Computed values

monoclinic CdPbBaO2Cl2 in Cm by SevenNet-l3i5 (machine-learned potential) -> bulk modulus B_0 30 GPa
YBi2NpO8 in Cmmm by r²SCAN -> ΔE_hull 94 meV per atom, cohesive energy 5.30 eV/atom, ρ_calc 7.58 g/cm3, heat of formation with spin-orbit effects included -2.273 eV/atom
CdS(110) (F-43m) covered by AlF3(10-14) (R-3c) by r2SCAN+rVV10 with HSE06 band edges -> hole barrier from AlF3 into CdS -5.27 eV, electron barrier from CdS into AlF3 3.36 eV
orthorhombic zinc monoarsenide, As-site vacancy, growth conditions giving the lowest defect formation energy by r2SCAN with HSE06 band edges -> formation energy ΔE_f with the Fermi level at the center of the bandgap 1.72 eV
calcium-ferrite-type CaCr2O4 by r2SCAN+U -> square root of the per-axis mean-square displacement (MSD) of Ca at 0 K 0.043 Å, square root of the per-axis mean-square displacement (MSD) of Cr at 0 K 0.035 Å, square root of the per-axis mean-square displacement (MSD) of O at 0 K 0.050 Å
triclinic C18H26CuN4O4 in P-1 by r2SCAN+rVV10 -> average Bader charge of N -1.30 e, average Bader charge of H 0.06 e, average Bader charge of Cu 1.15 e, average Bader charge of C 0.41 e, average Bader charge of O -1.25 e
NbS3-I in P-1 by HSE06 with spin–orbit coupling -> S (undoped, τ ∝ 1/DOS, 600 K) -904 μV K⁻¹, S (undoped, τ ∝ 1/DOS, 900 K) -626 μV K⁻¹
TaMnP in Pnma by r²SCAN -> electron occupation of the 5d subshell per tantalum atom 4.3, occupied Ta 5d band centre relative to E_F -3.52 eV, electron occupation of the 3d subshell per manganese atom 5.9, occupied Mn 3d band centre relative to E_F -2.57 eV, electron occupation of the 3p subshell per phosphorus atom 3.7, occupied P 3p band centre relative to E_F -5.86 eV
tetragonal Pd7Co in I4/mmm by r²SCAN -> transport spin polarization 29 %
tetragonal CrSr2BaO5 in I4/mcm by HSE -> calculated minimum vertical gap between the valence and conduction bands 3.35 eV
monoclinic CuNi2S6 in C2/m by r2SCAN+D3(BJ) -> mean atomic volume 16.0 Å^3/atom
triclinic Co2ZnBaF8 in P-1 by r2SCAN+U -> bulk modulus B_0 53 GPa
cubic TlNi4Yb in F-43m by r²SCAN -> calculated band gap 0.00 eV
orthorhombic OsLuB2 in Pnma by r²SCAN -> absolute value of eQV_zz/h at the boron nucleus 0.434 MHz, max. NQR freq. (B) 0.244 MHz
tetragonal AlCoTc in I4mm by r²SCAN -> E_form -0.24 eV/atom
LiBO2 in I-42d by r²SCAN -> E_form -2.56 eV/atom [experimental value: LiBO2 (P21/c): formation enthalpy = -2.6409 eV/atom (298.15 K)]